At the DFT (r2SCAN) level, CaPdPt (Imma, No. 74) shows a computed band gap with spin-orbit coupling of 0.00 eV.
According to DFT (r2SCAN), Ta$_5$Co$_{24}$ (I$\bar{4}$3m, No. 217) has a density of 11.21 g/cm³, a cohesive energy of 5.32 eV/atom and a states at Fermi level of 0.81 per eV per atom.
According to r²SCAN+U, Na$_2$NiIrO$_4$ (P2/m, No. 10) has a formation energy of -1.4 eV per atom.
At the DFT (r2SCAN) level, Ag2CdO4 (I41/amd) (at 600 K) shows a frequency below which heat is carried (50%) of 101 cm-1 and a frequency below which heat is carried (90%) of 234 cm-1.
At the DFT (r2SCAN) level, Ir$_2$Si$_3$ (P2$_1$/c, No. 14) shows a formation energy of -0.5 eV per atom.
According to r²SCAN+rVV10, pilsenite (Bi$_4$Te$_3$) (T = 300 K) (remark: metallic, and in good metals electrons carry most of the heat; the lattice part leaves out scattering by electrons, so may be too high) has a lattice thermal conductivity (a) of 2.0 W/(m K) and a lattice thermal conductivity (b) of 2.0 W/(m K).
According to DFT (r2SCAN), BaSrAu3 (Cmcm) has a states at the Fermi level per eV per atom of its element (Ba 5d) of 0.51, a states at the Fermi level per eV per atom of its element (Sr 4d) of 0.51 and a states at the Fermi level per eV per atom of its element (Au 5d) of 0.038.
At the DFT (r2SCAN) level, the (111) surface of Y3AlN (Pm-3m) (ending in half a plane of N over Y3Al) shows an outer atoms move out from slab middle (N) of -0.41 Å.
At the DFT (r2SCAN) level, NaBa$_3$BiO$_6$ (R$\bar{3}$c, No. 167) shows a shear modulus of 40.2 GPa, a Young's modulus of 104 GPa, a Poisson ratio of 0.29, a density of 6.45 g/cm³, a hydrostatic bulk modulus of 82.1 GPa and a universal anisotropy index of 0.10.
At the r²SCAN+rVV10 level, non-crystalline Si$_{91}$H$_9$ (density 2.364 g/cm³) (remark: a learned potential made the glass; this method failed its lab check; its conductivities tend to be low) shows a Allen-Feldman thermal conductivity at 300 K of 0.712 W/(m K) and a thermal diffusivity at 300 K of 0.405 mm²/s.
According to hybrid DFT (HSE06), calcite-type ScBO3 (R-3c) has a computed least direct gap of 6.30 eV.
At the rMS-RPBEl level, Mg$_2$Pb$_3$ (R$\bar{3}$m, No. 166) (sheared by +1.2% between the [0001] and [11$\bar{2}$0] axes) shows a density of states within about 0.2 eV of the Fermi level of 0.487 states/eV per atom.
At the DFT (r2SCAN) level, KSb$_2$O$_4$H$_2$Te$_2$ (R$\bar{3}$, No. 148) shows an electron effective mass of 0.67 electron masses.
According to DFT (r2SCAN), Sc2W3Si4 (P21/c) has an interband ε2 (3 eV) of 15 and an interband ε2 (5 eV) of 9.9.
According to DFT (r2SCAN), PdVS2 (R3m) has a field gradient Vzz (V) of -1.15 ×10²¹ V/m², a field gradient's asymmetry (V) of 0.00, a quadrupole coupling size (V) of 1.45 MHz and a highest NQR line (V) of 0.310 MHz.
According to r²SCAN with HSE06 band edges, interstitial fluorine in TbSF (P4/nmm, No. 129) (under the most favorable growth conditions for the defect) has a formation energy with Fermi level in mid gap of 2.61 eV.
According to hybrid DFT (HSE06), interstitial Ga in chalcopyrite AgGaS2 (I-42d) has a transition level above valence band (+3/+1) of 0.58 eV and a transition level below conduction band (+3/+1) of 1.67 eV.
At the DFT (r2SCAN) level, Ac$_5$Sn$_2$O$_{12}$ (C2/m, No. 12) shows an electrons per atom (filled shells, Ac 6d) of 1.1, a band centre from the Fermi level (filled shells, Ac 6d) of -1.70 eV, an electrons per atom (filled shells, Ac 5f) of 0.4, a band centre from the Fermi level (filled shells, Ac 5f) of -1.27 eV, an electrons per atom (filled shells, Sn 5s) of 0.6 and a band centre from the Fermi level (filled shells, Sn 5s) of -5.71 eV.
At the DFT (r2SCAN) level, InGa2Sb3 (P63mc) shows a density of 5.534 g/cm³, a mean distance to the nearest neighbour of 2.690 Å, a lattice constant a of 4.420 Å, a lattice constant c of 21.97 Å and a mean distance from the Sb site to its 4 nearest neighbours of 2.722 Å.
According to DFT (r2SCAN), AuGeTeO$_6$ (C2/c, No. 15) has an elastic constant (C46) of -8.5 GPa.
According to DFT (r2SCAN), SrCo2Si (P63/mmc) has a wavelength (dip in reflectance) of 600 nm and a reflectance (dip in reflectance) of 41 %.
At the r²SCAN+rVV10 level, La6GeSb2 (Amm2) shows a net spin moment (with spin-orbit coupling) of 2.05 μB per formula unit.
According to DFT (r2SCAN), the (001) surface of lanthanum dicyanamide (LaC$_6$N$_9$) (Cmcm, No. 63) (outermost layer N, subsurface 2 C) has a computed gap at face of 3.91 eV.
At the hybrid DFT (HSE06) level, a mercury-on-cadmium antisite in HgCd$_2$O$_3$ (R$\bar{3}$m, No. 166) shows a transition level above valence band (+1/0) of 0.25 eV and a transition level below conduction band (+1/0) of 1.06 eV.